Calculations on HfTe₄ in P4/nbm, #125 with r²SCAN+rVV10 yield a cell volume V (Z = 2) of 308.1 Å³ and a volume per atom of 30.81 Å³.

With r2SCAN, we obtain for CoPtO₄ in Fdd2, #43 a unit cell volume of 463.2 Å³ and a number of atoms in the cell of 48.

With PBEsol, we obtain for Ta₈ZrNb₃ in C2/m, #12 a cell volume V (24 atoms) of 430.6 Å³ and a volume per atom of 17.94 Å³.

Calculations on SrCoN in P42/mmc with r²SCAN+rVV10 yield a unit-cell volume of 100.2 Å³, a number of atoms in the cell of 6 and a volume per atom of 16.70 Å³.

Calculations on Y2Zr2N3 in C2/m with r2SCAN yield a cell volume V of 217.0 Å³ and a number of atoms in the cell of 14.

Calculations on LaRuC₂ in Cmcm, #63 with PET-OMat-S (machine-learned potential) yield a unit cell volume of 232.0 Å³ and a number of atoms in the cell of 16.

With revPBE, we obtain for BiAs₃Se₂Te₄ in Imm2, #44 a volume of the conventional unit cell of 592.4 Å³ and a number of formula units Z of 2.

With PBE0, we obtain for KF in Fm-3m a cell volume (8 atoms) of 154.4 Å³ and a volume per atom of 19.30 Å³.

Calculations on La3SnN in Pm-3m with WC yield a unit cell volume (5 atoms) of 129.0 Å³ and a volume per atom of 25.81 Å³.

Calculations on Cs2K2Mg4SbAs3 in I4mm with HSE06 yield a volume of the unit cell of 746.2 Å³ and a number of formula units Z of 2.

Calculations on TlZn₂NpBr₈ in R3̄, #148 with r²SCAN+rVV10 yield a volume of the unit cell (hexagonal axes) of 1127 Å³ and a number of atoms in the cell of 36.

Calculations on Ga₃AlSb₄ in P3m1, #156 with PET-OMAD-S (machine-learned potential) yield a unit-cell volume of 229.2 Å³ and a number of formula units Z of 1.

Calculations on chalcopyrite MgSiAs2 in I-42d with PBE yield a conventional cell volume of 385.3 Å³ and a number of formula units Z of 4.

With PET-OMat-S (machine-learned potential), we obtain for Ba₂GeTe₄ in P2₁/m, #11 a volume of the unit cell (Z = 2) of 553.8 Å³.

With MS-PBEl, we obtain for BaSrAu₃Pb₄As in Pmm2, #25 a volume of the conventional unit cell (Z = 1) of 284.4 Å³.

With PBEsol, we obtain for Fe₃AlB in Pm3̄m, #221 a cell volume of 53.70 Å³ and a number of formula units Z of 1.

With PBEsol, we obtain for SrCa₂F₆ in I4/mmm, #139 a volume of the conventional unit cell of 255.3 Å³ and a number of atoms in the cell of 18.

With PW91, we obtain for Ni₂AlAs in Pmc2₁, #26 a conventional cell volume (Z = 2) of 109.5 Å³.

With GAM, we obtain for MgPd₂Sb in Immm, #71 a volume of the unit cell of 140.8 Å³ and a number of formula units Z of 2.

With PBEsol, we obtain for Ca2CdO3 in Immm a unit cell volume of 169.5 Å³ and a number of formula units Z of 2.

Calculations on RbSrCO₃F in P6̄m2, #187 with r²SCAN+D3(BJ)-ATM yield a cell volume V (Z = 1) of 115.1 Å³.

Calculations on Sr4O2TeSe in Amm2 with SG4 yield a unit cell volume (Z = 2) of 421.0 Å³.

Calculations on Li₂HgSiSe₂Te₂ in Fmm2, #42 with r2SCAN yield a volume of the unit cell (Z = 4) of 872.8 Å³.

Calculations on TiSiN2O in P21 with AM05 yield a volume of the conventional unit cell of 141.8 Å³ and a number of formula units Z of 2.

Calculations on AlAsO₄ in P1, #1 with r2SCAN yield a unit cell volume of 356.0 Å³, a number of formula units Z of 4 and a volume per atom of 14.83 Å³.

With PBEsol, we obtain for C5Si3 in P3m1 a unit cell volume (Z = 1) of 72.90 Å³.

Calculations on TiGeO₄ in Cmmm, #65 with PBEsol+U yield a unit-cell volume (12 atoms) of 119.5 Å³.

With r²SCANh, we obtain for Bi₂O₃ in P4₂, #77 a unit cell volume of 224.2 Å³ and a number of atoms in the cell of 10.

Calculations on VMo₄ in C2/m, #12 with r2SCAN yield a conventional cell volume of 151.5 Å³ and a number of atoms in the cell of 10.

With SCAN+rVV10, we obtain for ScZrV2Sb2 in I4mm a unit cell volume of 228.7 Å³, a number of atoms in the cell of 12 and a volume per atom of 19.06 Å³.

With OFR2, we obtain for TiAg₃ in P6₃/mmc, #194 a unit cell volume (8 atoms) of 133.6 Å³ and a volume per atom of 16.70 Å³.

Calculations on MoCuAl₄ in I4/mmm, #139 with EAM (force field) yield a volume of the unit cell of 240.2 Å³, a number of atoms in the cell of 12 and a volume per atom of 20.02 Å³.